{"formula": "SrLaPt₂P₂", "sg": "P6₃/mmc, no. 194", "case": "neutral La vacancy, 36-atom cell, μi = μi(pure element)", "xc": "MACE-MPA-0 (machine-learned potential)", "formation energy E_f [eV]": 4.82}
{"formula": "CdZnO₂", "sg": "I4̄2d, no. 122", "case": "neutral O self-interstitial, 32-atom cell, μi = μi(pure element)", "xc": "PBEsol", "formation energy E_f [eV]": 1.51}
{"formula": "Ca2PdZn3Al4", "sg": "P-4m2", "case": "neutral Ca vacancy, 30-atom cell, from the pure elements", "xc": "PBEsol", "remark": "doubtful", "formation energy E_f [eV]": 3.22}
{"formula": "YFeB", "sg": "P4/nmm, no. 129", "case": "neutral Y vacancy, 24-atom cell, μi = μi(pure element)", "xc": "HSE06", "remark": "doubtful: it includes the strain energy of another functional's geometry", "formation energy E_f [eV]": 3.34}
{"formula": "La₅GeSe₄", "sg": "I4/m, no. 87", "case": "neutral H interstitial, 30-atom cell, μi = μi(pure element)", "xc": "r2SCAN-L", "remark": "doubtful: it includes the strain energy of another functional's geometry", "formation energy E_f [eV]": -0.07}
{"formula": "InAl₅As₆", "sg": "R3, no. 146", "case": "neutral Al vacancy (site 1 of 3), 24-atom cell, μi = μi(pure element)", "xc": "PBEsol", "formation energy E_f [eV]": 3.80}
{"formula": "Li₅Cu₂Ni₃O₁₀", "sg": "P1̄, no. 2", "case": "neutral O vacancy, O-rich", "xc": "r²SCAN", "formation energy E_f [eV]": 1.58}
{"formula": "Li₂Mo₃S₄", "sg": "P1̄, no. 2", "case": "neutral S vacancy, S-rich", "xc": "r²SCAN", "formation energy E_f [eV]": 3.67}
{"formula": "MgCd2Hg2S5", "sg": "Imm2", "case": "neutral Cd vacancy (site 2 of 2), 30-atom cell, from the pure elements", "xc": "GAM", "remark": "doubtful: it includes the strain energy of another functional's geometry", "formation energy E_f [eV]": 3.77}
{"formula": "EuBrI", "sg": "Pnma", "case": "neutral I interstitial, 24-atom cell, from the pure elements", "xc": "PBEsol", "remark": "doubtful: the cell, or its vacuum, may be too small for this result", "formation energy E_f [eV]": 1.43}
{"formula": "K₂PbHfSe₄", "sg": "P2/m, no. 10", "case": "neutral Pb vacancy, 32-atom cell, μi = μi(pure element)", "xc": "HSE06", "remark": "doubtful: it includes the strain energy of another functional's geometry", "formation energy E_f [eV]": 2.98}
{"formula": "FeZn₁₃", "sg": "C2/m, no. 12", "case": "neutral Zn vacancy, Wyckoff position 8j (0.08, 0.29, 0.81), Zn-rich limit", "xc": "r²SCAN", "formation energy E_f [eV]": 0.46}